[r2SCAN+rVV10] AuCs4I7 [#12]: N_5d(EF) of Au in states/(eV·Au atom) = 0.38, N_5p(EF) of I in states/(eV·I atom) = 0.18
[r2SCAN meta-GGA] BaGaPRu [#129]: N_5d(EF) of Ba in states/(eV·Ba atom) = 0.30, N_4d(EF) of Ru in states/(eV·Ru atom) = 0.28, N_4s(EF) of Ga in states/(eV·Ga atom) = 0.048, N_4p(EF) of Ga in states/(eV·Ga atom) = 0.46, N_3p(EF) of P in states/(eV·P atom) = 0.077
[r2SCAN meta-GGA] Mn4Sb3Te [#187]: N_3d(EF) of Mn in states/(eV·Mn atom) = 0.32, N_5s(EF) of Sb in states/(eV·Sb atom) = 0.025, N_5p(EF) of Sb in states/(eV·Sb atom) = 0.38, N_5s(EF) of Te in states/(eV·Te atom) = 0.010, N_5p(EF) of Te in states/(eV·Te atom) = 0.10
[r2SCAN meta-GGA] Mn2RuV3 [#123]: N_3d(EF) of V in states/(eV·V atom) = 0.66, N_3d(EF) of Mn in states/(eV·Mn atom) = 0.33, N_4d(EF) of Ru in states/(eV·Ru atom) = 0.58
[r2SCAN meta-GGA] CoZnZr4 [#124]: N_4d(EF) of Zr in states/(eV·Zr atom) = 1.42, N_3d(EF) of Co in states/(eV·Co atom) = 0.71, N_3d(EF) of Zn in states/(eV·Zn atom) = 0.024
[r2SCAN meta-GGA] Al3Cu2PdZr3 [#189]: N_4d(EF) of Zr in states/(eV·Zr atom) = 0.83, N_4d(EF) of Pd in states/(eV·Pd atom) = 0.10, N_3d(EF) of Cu in states/(eV·Cu atom) = 0.16, N_3p(EF) of Al in states/(eV·Al atom) = 0.19
[r2SCAN meta-GGA] MoNbNi14 [#123]: N_4d(EF) of Nb in states/(eV·Nb atom) = 0.28, N_4d(EF) of Mo in states/(eV·Mo atom) = 0.77, N_3d(EF) of Ni in states/(eV·Ni atom) = 1.01
[r2SCAN meta-GGA] CrN2Zn [#33]: N_3d(EF) of Zn in states/(eV·Zn atom) = 0.005, N_3d(EF) of Cr in states/(eV·Cr atom) = 0.18, N_2p(EF) of N in states/(eV·N atom) = 0.056
[r2SCAN meta-GGA] Ru3Ta2 [#139]: N_5d(EF) of Ta in states/(eV·Ta atom) = 0.28, N_4d(EF) of Ru in states/(eV·Ru atom) = 0.58
[r2SCAN meta-GGA] YPd12In3 [P4/mmm]: N_4d(EF) of Y in states/(eV·Y atom) = 0.36, N_4d(EF) of Pd in states/(eV·Pd atom) = 0.65, N_5s(EF) of In in states/(eV·In atom) = 0.18, N_5p(EF) of In in states/(eV·In atom) = 0.17
[r2SCAN meta-GGA] AlInO2 [#166]: N_5s(EF) of In in states/(eV·In atom) = 0.003, N_5p(EF) of In in states/(eV·In atom) = 0.00, N_3p(EF) of Al in states/(eV·Al atom) = 0.00, N_2p(EF) of O in states/(eV·O atom) = 0.00
[r2SCAN meta-GGA] Bi6GeZr10 [#162]: N_4d(EF) of Zr in states/(eV·Zr atom) = 0.85, N_4s(EF) of Ge in states/(eV·Ge atom) = 0.012, N_4p(EF) of Ge in states/(eV·Ge atom) = 0.044, N_6s(EF) of Bi in states/(eV·Bi atom) = 0.010, N_6p(EF) of Bi in states/(eV·Bi atom) = 0.090
[r2SCAN meta-GGA] Sr2MgGa4Ge3 [P-4m2]: N_4d(EF) of Sr in states/(eV·Sr atom) = 0.43, N_4s(EF) of Ga in states/(eV·Ga atom) = 0.16, N_4p(EF) of Ga in states/(eV·Ga atom) = 0.29, N_4s(EF) of Ge in states/(eV·Ge atom) = 0.15, N_4p(EF) of Ge in states/(eV·Ge atom) = 0.29
[r2SCAN meta-GGA] Bi2MnPtO8 [Cmmm]: N_6s(EF) of Bi in states/(eV·Bi atom) = 0.22, N_6p(EF) of Bi in states/(eV·Bi atom) = 0.029, N_3d(EF) of Mn in states/(eV·Mn atom) = 0.39, N_5d(EF) of Pt in states/(eV·Pt atom) = 0.26, N_2p(EF) of O in states/(eV·O atom) = 0.16
[r2SCAN meta-GGA] PtRu2W [#123]: N_5d(EF) of W in states/(eV·W atom) = 0.27, N_4d(EF) of Ru in states/(eV·Ru atom) = 0.52, N_5d(EF) of Pt in states/(eV·Pt atom) = 0.17
[r2SCAN+rVV10] AsBi2La4N2 [#12]: N_2p(EF) of N in states/(eV·N atom) = 0.13
[r2SCAN meta-GGA] Pt3Si2Y2 [#55]: N_4d(EF) of Y in states/(eV·Y atom) = 0.29, N_5d(EF) of Pt in states/(eV·Pt atom) = 0.13, N_3p(EF) of Si in states/(eV·Si atom) = 0.20
[r2SCAN meta-GGA] Ag8Cu4Sr [#139]: N_4d(EF) of Sr in states/(eV·Sr atom) = 0.43, N_3d(EF) of Cu in states/(eV·Cu atom) = 0.093, N_4d(EF) of Ag in states/(eV·Ag atom) = 0.038
[r2SCAN meta-GGA] InTi2Zr [#123]: N_4d(EF) of Zr in states/(eV·Zr atom) = 0.84, N_3d(EF) of Ti in states/(eV·Ti atom) = 0.74, N_5s(EF) of In in states/(eV·In atom) = 0.005, N_5p(EF) of In in states/(eV·In atom) = 0.23
[r2SCAN meta-GGA] ErSn6V6 [#191]: N_5d(EF) of Er in states/(eV·Er atom) = 0.14, N_3d(EF) of V in states/(eV·V atom) = 0.51, N_5s(EF) of Sn in states/(eV·Sn atom) = 0.010, N_5p(EF) of Sn in states/(eV·Sn atom) = 0.089
[r2SCAN meta-GGA] Y6RhPt5 [Immm]: N_4d(EF) of Y in states/(eV·Y atom) = 0.44, N_4d(EF) of Rh in states/(eV·Rh atom) = 0.37, N_5d(EF) of Pt in states/(eV·Pt atom) = 0.18
[r2SCAN meta-GGA] As4Rh [#14]: N_4d(EF) of Rh in states/(eV·Rh atom) = 0.29, N_4s(EF) of As in states/(eV·As atom) = 0.037, N_4p(EF) of As in states/(eV·As atom) = 0.12
[r2SCAN meta-GGA] BiHf2Zr [#123]: N_5d(EF) of Hf in states/(eV·Hf atom) = 1.03, N_4d(EF) of Zr in states/(eV·Zr atom) = 1.38, N_6s(EF) of Bi in states/(eV·Bi atom) = 0.016, N_6p(EF) of Bi in states/(eV·Bi atom) = 0.11
[r2SCAN meta-GGA] Heusler Rh2MnGe [Fm-3m]: N_4d(EF) of Rh in states/(eV·Rh atom) = 0.30, N_3d(EF) of Mn in states/(eV·Mn atom) = 0.10, N_4s(EF) of Ge in states/(eV·Ge atom) = 0.025, N_4p(EF) of Ge in states/(eV·Ge atom) = 0.24
[r2SCAN meta-GGA] Pt8V [#139]: N_3d(EF) of V in states/(eV·V atom) = 0.92, N_5d(EF) of Pt in states/(eV·Pt atom) = 0.95
[r2SCAN meta-GGA] Fe7Co2 [P-3m1]: N_3d(EF) of Fe in states/(eV·Fe atom) = 0.28, N_3d(EF) of Co in states/(eV·Co atom) = 0.21
[r2SCAN meta-GGA] Fe13Pr6Zn [#140]: N_5d(EF) of Pr in states/(eV·Pr atom) = 1.07, N_3d(EF) of Fe in states/(eV·Fe atom) = 0.58, N_3d(EF) of Zn in states/(eV·Zn atom) = 0.010
[r2SCAN meta-GGA] CaSn2Y2 [#127]: N_4d(EF) of Y in states/(eV·Y atom) = 0.57, N_3d(EF) of Ca in states/(eV·Ca atom) = 0.25, N_5s(EF) of Sn in states/(eV·Sn atom) = 0.009, N_5p(EF) of Sn in states/(eV·Sn atom) = 0.17
[r2SCAN meta-GGA] Ga4LaPd2Ru [#166]: N_5d(EF) of La in states/(eV·La atom) = 0.56, N_4f(EF) of La in states/(eV·La atom) = 0.16, N_4d(EF) of Ru in states/(eV·Ru atom) = 0.78, N_4d(EF) of Pd in states/(eV·Pd atom) = 0.23, N_4s(EF) of Ga in states/(eV·Ga atom) = 0.042, N_4p(EF) of Ga in states/(eV·Ga atom) = 0.27
[r2SCAN meta-GGA] CuSe3SrV [#11]: N_4d(EF) of Sr in states/(eV·Sr atom) = 0.037, N_3d(EF) of Cu in states/(eV·Cu atom) = 0.17, N_3d(EF) of V in states/(eV·V atom) = 1.45, N_4p(EF) of Se in states/(eV·Se atom) = 0.14
[r2SCAN meta-GGA] O7Pt2Zn2 [#227]: N_3d(EF) of Zn in states/(eV·Zn atom) = 0.11, N_5d(EF) of Pt in states/(eV·Pt atom) = 0.90, N_2p(EF) of O in states/(eV·O atom) = 0.58
[r2SCAN+rVV10] Ca4SbTe3 [Pm-3m]: N_3d(EF) of Ca in states/(eV·Ca atom) = 0.16, N_5s(EF) of Sb in states/(eV·Sb atom) = 0.004, N_5p(EF) of Sb in states/(eV·Sb atom) = 2.59, N_5s(EF) of Te in states/(eV·Te atom) = 0.002, N_5p(EF) of Te in states/(eV·Te atom) = 0.33